* Fr₂CuAgO₄ in Amm2, uniaxially strained by +2% along [100]: DD-r2SCANH theoretical band gap 3.89 eV
* BiIn₃S₆ in P2₁/m: r2SCAN+rVV10 mean electron effective mass 0.54 electron masses
* YInWO6 in P42nm: r2SCAN (remark: signs depend on the cell's orientation) piezoelectric strain coefficient (d15) 5.1 pC/N, piezoelectric strain coefficient (d31) 1.6 pC/N, piezoelectric strain coefficient (d33) -1.1 pC/N
* WRh₃Al₂ in P4/mmm: r2SCAN volume 13.6 Å³ per atom
* Cd₃Pt₄Li in I4/mmm, at the lattice parameters of Cd₃Pt₄In: r2SCAN lowest optical phonon at the zone centre (negative if imaginary) 58.75 cm⁻¹
* Sn(PF₆)F in P1: r2SCAN+rVV10 and r2SCAN (remark: signs depend on the cell's orientation) piezoelectric strain coefficient (d21) -1.9 pC/N, piezoelectric strain coefficient (d22) 0.7 pC/N, piezoelectric strain coefficient (d23) -0.3 pC/N, piezoelectric strain coefficient (d24) 3.2 pC/N, piezoelectric strain coefficient (d25) -8.4 pC/N, piezoelectric strain coefficient (d26) 7.1 pC/N
* La₃CoAlS₇ in P6₃, (101̄0) facet, S-terminated, with LaS beneath, from the bulk band edges: r2SCAN surface electron affinity 4.61 eV
* Pu₄Sn₃O₄ in I4/mmm, recoil-free γ-ray resonance absorption by tin-119: r2SCAN mean isomer shift against CaSnO3 or SnO2 2.21 mm/s
* La₂CuO₄ in I4/mmm, at the lattice parameters of Gd₂CuO₄: PBEsol+SOC (remark: doubtful: the average over energy may be far from the value at the Fermi level itself, and can even change the other way) density of states within about 0.2 eV of the Fermi level 0.180 states/eV per atom
* Fe₂Ni₅Cu in I4/mmm: r2SCAN net magnetic moment 1.21 μB per atom
* BiInS₂ in C2/c: r2SCAN+rVV10 plasma frequency 4.58 eV, rms Fermi velocity 12.0 ×10⁵ m/s, resistivity times mean free path 29.0 ×10⁻¹⁶ Ω m², lowest plasma frequency 0.60 eV, highest plasma frequency 5.87 eV, resistivity times mean free path along best axis 18.5 ×10⁻¹⁶ Ω m²
* Ta₄FeGa in P4/mcc: r2SCAN net magnetic moment 0.00 μB per atom